1. WTaC2 [P4/mmm]: revPBE cell volume 43.80 Å³, number of formula units Z 1